Simulation summary

Compound	Symmetry	System	Functional	Remark	Result
Sr$_5$MgO$_6$	C2/m, #12	(100) biaxial strain, ε = +1%	r²SCAN	-	min. optical phonon freq. at Γ (imag. as negative) -107.2 1/cm; average ε$_∞$ 3.530; directionally averaged long-wavelength refractive index 1.879
K$_7$Fe$_5$S$_{10}$	C2/c, #15	-	r2SCAN+rVV10	without LO-TO splitting	highest Γ-point phonon frequency 391 1/cm
CuC$_2$NH$_2$Br(01$\bar{1}$) slab	P$\bar{1}$, #2	outermost layer H, subsurface Br, from the bulk band edges	HSE06	-	surface electron affinity (EA) 3.38 eV
ZrMnGa$_5$	P4/mmm, #123	-	r²SCAN	-	d ln M/d ln V 1.60; K 95.6 GPa